Calculated properties

1. tetragonal ordered Hf<sub>0.5</sub>Ti<sub>0.5</sub>O<sub>2</sub> [No. 115]: r2SCAN unit cell volume 62.33 Å³, number of atoms in the cell 6, volume per atom 10.39 Å³
2. ZnGeTe [P3m1]: LDA unit cell volume (3 atoms) 62.98 Å³
3. rhombohedral BiSbTe<sub>3</sub> [No. 160]: PBE+D3 unit cell volume (hexagonal axes) 508.4 Å³, number of atoms in the cell 15
4. orthorhombic MgCdHgS<sub>3</sub> [No. 44]: PET-MAD-S 1.6 (machine-learned potential) unit cell volume (12 atoms) 296.3 Å³, volume per atom 24.69 Å³
5. orthorhombic Sc<sub>2</sub>S<sub>3</sub> (scandium(III) sulfide) [No. 70]: HSE06 unit cell volume (Z = 16) 1706 Å³, volume per atom 21.33 Å³
6. orthorhombic Mn<sub>2</sub>O<sub>2</sub>F [No. 74]: r2SCAN unit cell volume 219.8 Å³, number of formula units Z 4
7. trigonal ZnO (zinc oxide) [No. 156]: r2SCAN+SOC unit cell volume 236.0 Å³, number of atoms in the cell 20, volume per atom 11.80 Å³
8. tetragonal Ti<sub>2</sub>Mn<sub>2</sub>VFeAl<sub>2</sub> [No. 115]: PBEsol (remark: doubtful) unit cell volume 104.2 Å³, number of formula units Z 1